| compound | space group | system | functional | enthalpy of formation [eV atom⁻¹] |
|---|---|---|---|---|
| θ-Fe4Al13 | C2/m, monoclinic | - | PBE+D3 | -0.34 |
| tetragonal Pt4CuAuIn2 | P4/mmm, tetragonal | superlattice period 1 + 1 | GGA-PBEsol | -0.34 |
| α-LiGaO2 | R-3m | - | r²SCAN | -2.18 |
| trigonal HfNb3Co8 | P3m1, trigonal | - | r²SCAN | -0.11 |